Computed values

Crystal  Symmetry  Method  Volume [Å³ per atom]
ZnFeInO4  C2/m  r2SCAN+U  11.9